Computed values

| compound | space group | method | result |
|---|---|---|---|
| super-Cmcm indium(III) antimonide | - | r2SCAN+rVV10 | current spin polarisation (positive for majority spin) 0.00 %; rms Fermi velocity 11.00 10⁵ m/s; minimum plasma energy ħω_p over all directions 3.55 eV; resistivity scaling figure of merit ρ0 × λ 15.7 10⁻¹⁶ Ω m²; minimum ρλ over the transport axes 10.8 10⁻¹⁶ Ω m²; ρλ figure of merit along the least favorable axis 46.2 10⁻¹⁶ Ω m² |
| Co1 Sc6 Te2 | P6̄2m | r2SCAN | net magnetic moment μ 0.00 μ_B/atom |